Simulation summary

According to r²SCAN+rVV10, ScPaCl6 (C2/m) has a hole effective mass along [101] of 0.41 m₀, a m*h,b of 16 m₀ and a hole effective mass along [10−1] of 35 m₀. At the DD-r²SCANH with spin-orbit coupling level, Al2WO6 (P321) shows a DD-r²SCANH direct–fundamental gap difference Eg,dir − Eg of 0.00 eV. According to r²SCAN+rVV10, C8H6Cl2O2 (#2) has a conduction-band effective mass of 3.10 m₀. At the DFT-r2SCAN level, a (100)-oriented Sm3Ir surface (#62) (terminated by 2 Sm, with Ir beneath) shows a workfunction of 2.69 eV. At the r²SCAN+rVV10 level, NiIrTe4 (#10) shows a per-atom electron population of the occupied Te(5p) states of 4.1 and a Te 5p-band center vs. EF (occupied states) of -3.51 eV. According to r²SCAN+rVV10 with HSE06 band edges, C2/c Bi2Ti4O11(201) on Fm-3m PbS(110) has a valence band offset ΔEv (positive if lower in PbS) of -2.87 eV and a conduction band offset ΔEc (positive if lower in PbS) of 0.243 eV. According to DFT-r2SCAN, TiOsAl2 (#216) has a formation enthalpy of -0.61 eV atom⁻¹. According to r²SCAN+rVV10, Cs2SnI6 double perovskite (remark: without LO-TO splitting) has a highest optical phonon frequency at Γ of 162 1/cm. According to DFT-r2SCAN, Nb2MoZn6 (P63/mmc) (no spin) has a theoretical density of 8.67 g/cm^3, an E_coh per atom of 3.22 eV atom⁻¹ and a density of states at the Fermi level of 0.393 per eV per atom. According to r²SCAN+U, BaCuCr2O8 (P-1) has a VBM offset between the two spin channels of 0.13 eV and a conduction band edge splitting ΔEc between spin channels of 0.76 eV. According to HSE06 + SOC, p-type transport in Tl3TaSe4 (#217) has a S at carrier concentration 1e+18 cm⁻³ and T = 600 K of 736 uV/K, a S at carrier concentration 1e+19 cm⁻³ and T = 600 K of 537 uV/K, a S at carrier concentration 1e+20 cm⁻³ and T = 600 K of 340 uV/K and a S at carrier concentration 1e+21 cm⁻³ and T = 600 K of 150 uV/K. According to DFT-r2SCAN, Lu3BiO6 (#148) has a magnetic moment per atom of 0.00 μ_B/atom. According to r²SCAN+rVV10, melt-quenched amorphous Ti0.74Nb0.2Pb0.06O2.04 (remark: a learned potential made the glass) has a mean Born effective charge of niobium of 6.44 e, a mean Born effective charge of oxygen of -2.68 e, a mean Born effective charge of lead of 3.53 e and a mean Born effective charge of titanium of 5.31 e. According to DFT-r2SCAN, Ti5Nb2Co2Pd (P4/mbm) has a magnetic moment per atom of 0.00 μ_B/atom. At the r²SCAN shifted to the HSE06 gap level, CaAgAs (#129) shows a calculated absorption onset energy minus bandgap of 0.05 eV, an optical absorption edge at 10 μm⁻¹ (direct transitions only) of 2.01 eV, an α_direct at λ = 589 nm of 11 per μm and an ideal solar cell efficiency for a 0.5 μm thick absorber with direct absorption only of 6.9 %. According to DFT-HSE06, SnHf2SiO8 (#65) has a calculated band gap of 3.65 eV.